ordered Ga0.6Al0.4P0.4Sb0.6 (space group R3m) by PET-OMAD-S (machine-learned potential) -> lowest optical phonon at the zone centre (negative if imaginary) 33.99 cm⁻¹
Zr2Mg2Sc3 (space group Cmmm) by r2SCAN -> volume 23.8 Å³ per atom
Ca3Sb2Te2S4 (space group R-3m) by r2SCAN+rVV10 -> shear modulus 25.2 GPa, Young's modulus 62.8 GPa, Poisson ratio 0.25, density 4.30 g/cm³, hydrostatic bulk modulus 39.3 GPa, universal anisotropy index 0.87
Sn3InAg4Au2 (space group Amm2) by HSE06 (remark: doubtful: it includes the strain energy of another functional's geometry) -> energy of mixing from AuAg2In2 and AuAg2Sn2 in the I4mm structure 10.27 meV/atom
Bi2Sb2S3 (space group R-3m) by HSE06+D3 -> formation energy -0.26 eV per atom
CuLaSi (space group P-6m2) by LDA -> density of states within about 0.2 eV of the Fermi level 0.726 states/eV per atom, mean Fermi velocity 2.803 10⁵ m/s
Sm4Na5Si4O16F (space group I-4) by r2SCAN (remark: signs depend on the cell's orientation) -> ions' part of the Pockels coefficient (r63) 0.28 pm/V, ions' part of the Pockels coefficient (r41) 0.22 pm/V, ions' part of the Pockels coefficient (r51) -0.06 pm/V, ions' part of the Pockels coefficient (r13) -0.13 pm/V
ordered Hf0.5Zr0.5O2 (space group Pc), V_{O}–V_{O} complex, compositionally ordered alloy by r2SCAN -> transition level above valence band (+4/+2) 2.89 eV, transition level above valence band (+2/+1) 3.00 eV, transition level above valence band (+1/0) 3.15 eV, transition level above valence band (0/-2) 4.13 eV, transition level above valence band (-2/-4) 4.45 eV
Mn11ZrB (space group P1) by r2SCAN -> field gradient Vzz (Zr) 2.86 ×10²¹ V/m², field gradient's asymmetry (Zr) 0.38, quadrupole coupling size (Zr) 12.2 MHz, highest NQR line (Zr) 3.55 MHz, field gradient Vzz (B) -0.96 ×10²¹ V/m², field gradient's asymmetry (B) 0.78
CrLaTeO6 (space group P-31c) by r2SCAN+U -> formation energy -2.40 eV per atom
V2ZrSe4 (space group Cm) by r2SCAN -> elastic constant (C11) 118 GPa, elastic constant (C12) 33.0 GPa, elastic constant (C13) 39.4 GPa, elastic constant (C22) 119 GPa, elastic constant (C23) 40.2 GPa, elastic constant (C33) 122 GPa
Zn3NF3 (space group Pm-3m) by r2SCAN -> calculated band gap 1.81 eV
Mg3TeO6 (space group R3), Cl on O's site, site 9b at 0.05 0.37 0.28 by r2SCAN with HSE06 band edges -> emission width at 300 K (hole capture at charge 0) 0.78 eV
Co14FeMn (space group Cmmm) by r2SCAN -> resistivity times mean free path along worst axis 8.92 ×10⁻¹⁶ Ω m², spin polarisation of current 55 %
NaCrSi2O6 (space group C2/c) by r2SCAN+U -> mean spins with what they induce (Cr) 3 μB
MnMoBr5 (space group C2/c) by vdW-DF-C09 -> largest spin moment on one atom 4.472 μB